Calculated properties

- TiFe6Sn6 (P6/mmm): r2SCAN meta-GGA largest sphere-integrated spin magnetisation 2.69 μ_B, E(best non-AM order) − E(best AM order) -305 meV per magnetic atom
- Cu2KH3P2O8F2 (No. 12): r2SCAN+U largest sphere-integrated spin magnetisation 0.77 μ_B, splitting between spin-up and spin-down bands averaged over the top 1 eV of filled states 0.019 eV, average spin splitting in the lowest 1 eV of unoccupied states 0.013 eV, E(best non-AM order) − E(best AM order) 0.0 meV per magnetic atom
- L12 Pt3Ni: r2SCAN meta-GGA largest sphere-integrated spin magnetisation 1.08 μ_B
- CeCuSn (P63mc): r2SCAN meta-GGA largest sphere-integrated spin magnetisation 1.01 μ_B, E(best non-AM order) − E(best AM order) -41 meV per magnetic atom
- Ga2CoCa (No. 63): r2SCAN meta-GGA largest sphere-integrated spin magnetisation 0.76 μ_B
- Ni9ScLa2 (No. 166): r2SCAN meta-GGA largest sphere-integrated spin magnetisation 0.38 μ_B
- 6H-perovskite Ru2BiBa3O9: r2SCAN meta-GGA largest sphere-integrated spin magnetisation 1.38 μ_B, E(best non-AM order) − E(best AM order) -129 meV per magnetic atom
- Rh2VTi3 (No. 123): r2SCAN meta-GGA largest sphere-integrated spin magnetisation 1.30 μ_B
- ZnPuPO (No. 166): r2SCAN meta-GGA largest sphere-integrated spin magnetisation 4.32 μ_B
- MnZn4OS4 (No. 8): r2SCAN meta-GGA largest sphere-integrated spin magnetisation 4.09 μ_B
- Cm6OsO12 (No. 148): r2SCAN meta-GGA largest sphere-integrated spin magnetisation 6.21 μ_B
- CuEuTeO6 (No. 163): r2SCAN meta-GGA largest sphere-integrated spin magnetisation 6.00 μ_B, E(best non-AM order) − E(best AM order) -10 meV per magnetic atom